DFT results

PBEsol predicts that GaB$_2$P$_3$ in P3m1, No. 156 has a volume of the conventional unit cell (6 atoms) of 84.82 Å³ and a volume per atom of 14.14 Å³.

r2SCAN+U predicts that Al$_2$CrV$_3$O$_{12}$ in C2/m, No. 12 has a cell volume (72 atoms) of 780.5 Å³.

PBEsol gives Fe$_3$Ni in R-3m, No. 166 a unit-cell volume (hexagonal axes) of 132.1 Å³ and a number of formula units Z of 3.

r2SCAN+U predicts that VO(AsO$_4$) in C2, No. 5 has a volume of the unit cell of 513.2 Å³ and a number of formula units Z of 6.